At the r2SCAN+SOC level, Au4Ag2ZnCd (space group I4/mmm) (+3% uniaxial strain along [110], other dimensions held) shows a density of electronic states g(E) within roughly 0.2 eV on either side of the Fermi level of 0.285 states/eV per atom. According to DFT (PBEsol), F12MnSnTl4 (space group R-3m) ((0001) in-plane biaxial strain of +1%) has a net spin moment of 0.17 μB/atom. According to r2SCAN-L, Ca2MgTe3 (space group Cc) has a volume per atom of 39.9 A^3/atom. According to r2SCAN meta-GGA, Co3Ga2Nd (space group P6/mmm) has a non-4f contribution to the total magnetic moment of 0.00 μB per formula unit. According to r2SCAN with HSE06 band edges, the point defect C_{N} in orthorhombic magnesium silicon nitride (space group Pna2_1) (position 4a, x/a = 0.11, y/b = 0.16, z/c = 0.42) has a number of singly occupied orbitals in the +1 charge state of 2, a number of singly occupied orbitals in the 0 charge state of 1 and a number of singly occupied orbitals in the -1 charge state of 0.00. According to r2SCAN meta-GGA, BiGd3O14Rh4 (space group R-3m) has a magnitude of the Gd spin magnetic moment with spin-orbit coupling of 6.80 μB and a total spin magnetic moment with spin-orbit coupling of 23.11 μB per formula unit. At the mBEEF level, Al5W (space group P6_322) shows a density of electronic states g(E) within roughly 0.4 eV on either side of the Fermi level of 0.176 states/eV per atom. According to r2SCAN meta-GGA, Y3Fe2 (space group P4/mbm) has a computed energy band gap of 0.00 eV. According to r2SCAN meta-GGA, Ag2BaF4 (space group I4_1/a) has a K/μ of 4.33, a P-wave velocity VP of 3.03 km s⁻¹, a speed of sound (transverse waves) of 1.27 km s⁻¹, a mean sound velocity vm of 1.44 km s⁻¹, a Debye temperature TD of 165 K and an amorphous limit of the lattice thermal conductivity of 0.46 W m⁻¹ K⁻¹. At the r2SCAN meta-GGA level, CuGaS4SrZn (space group P3_1) shows a volume per atom of 21.3 A^3/atom. At the r2SCAN meta-GGA level, Fe2Pd8Au (space group C2/m) shows an elastic constant C46 of 2.0 GPa. At the r2SCAN with HSE06 band edges level, the point defect Sn_{Lu} in pyrochlore lutetium stannate (in the growth limit that most favours this defect) shows a formation energy at the VBM for charge state +1 of -1.37 eV, a formation energy at the VBM for charge state 0 of 1.78 eV and a formation energy at the VBM for charge state -1 of 4.59 eV. At the r2SCAN+rVV10 level, LaBr3 (11-20) with a NiS (02-21) overlayer shows a shortest nearest-neighbor distance across the interface of 2.54 Å and an interfacial dipole energy of 0.38 eV. According to DFT-LDA, Mg3PtAu2 (space group P4/mmm) (remark: doubtful: it includes the strain energy of another functional's geometry) has a ΔEf of -0.70 eV atom⁻¹. At the r2SCAN+rVV10 level, Ag3Br6I2Os (space group C2/m) shows a magnitude of the Os spin magnetic moment with spin-orbit coupling of 1.13 μB. At the r2SCAN+rVV10 level, a B8 magnesium telluride(11-24) slab (outermost layer MgTe, subsurface MgTe) shows a tensile surface stress τ averaged over in-plane directions of 0.8 N/m.